Simulation summary

[r²SCAN with independent particles and r²SCANh's gap] ZnAg2GeTe4 [I-4, no. 82], gap: own, wavelength: 589, thickness: 500: variation of the optical absorption onset with polarisation = 0.17 eV, optical absorption coefficient α at 589 nm = 37.94 per μm, maximum theoretical power conversion efficiency (PCE) of a solar absorber layer 500 nm thick = 27.9 %, ion-clamped dielectric constant within the independent-particle approximation (IPA) = 10.07